DFT results

* perovskite KNiF₃ (210) (space group Pm-3m), top layer half a layer of KF, then NiF₂: r2SCAN+U ESS − EV (filled surface states) 0.37 eV, unoccupied surface-state position below the conduction band edge 1.50 eV, half the trace of the surface stress tensor (tensile positive) 0.2 N/m
* K₂LiVO₄ (space group C2/m), holes: r2SCAN+SOC (remark: The holes are so heavy that they may hop rather than move in bands, which the calculation assumes) thermoelectric power at 300 K and a carrier density of 1e+18 cm⁻³ 758 μV/K, thermoelectric power at 300 K and a carrier density of 1e+19 cm⁻³ 559 μV/K, thermoelectric power at 300 K and a carrier density of 1e+20 cm⁻³ 362 μV/K, thermoelectric power at 300 K and a carrier density of 1e+21 cm⁻³ 173 μV/K
* TaNi₃(010)/rhombohedral InSe(0001) interface: r2SCAN+rVV10 shortest film–substrate distance 2.30 Å, interface dipole potential -0.10 eV
* Ba₂AgSbO₆ (space group I4/m), +2.4% [001] uniaxial strain: HSE06 unit cell dimension a 5.552 Å, c lattice constant 9.528 Å, mass per unit volume 6.788 g cm⁻³, mean nearest-neighbour distance 2.143 Å, minimum first-shell coordination distance d_min of Ag 1.999 Å, longest Ag bond length in the first coordination shell 1.999 Å
* La₄PTeS₂ (space group P2/m): r2SCAN+rVV10 volume-normalized absorption cross section of a small nanosphere in water (400–700 nm) 14 μm²/μm³, volume-normalized absorption cross section of a small nanosphere in water (700–1350 nm) 25 μm²/μm³
* Cd3Pt4Ga (space group I4/mmm): PBEsol lowest Γ-point phonon frequency excluding acoustic modes (imaginary reported as negative) 63.71 cm-1
* BaMg₂P₂(0001)/Bi₄O₇(010) interface: r2SCAN+rVV10 separation work 2.48 J/m2, shortest film–substrate distance 1.93 Å, interface dipole potential 0.97 eV
* MnSc8Al7F48 (space group P-1), (101) surface: r2SCAN specific surface energy 0.7 J/m2
* Ca₃GaN₃ (space group P2₁/c): r2SCAN average net Bader charge per Ca atom 1.43 e, average net Bader charge per Ga atom 1.39 e, average net Bader charge per N atom -1.89 e
* beta-NaFeO2-type MgSiN₂, point defect Y_Mg, site fraction 1/8: r2SCAN substitution energy E_sub 2.0 eV
* InAgTeSe (space group P2/m): PBEsol enthalpy of formation -0.2 eV/atom
* anti-bixbyite Mg₃As₂, point defect Ge_As, at (0, 0, 0), Wyckoff 8a: r2SCAN with HSE06 band edges number of unpaired spins in charge state +1 2, number of unpaired spins in charge state 0 1, number of unpaired spins in charge state -1 0.00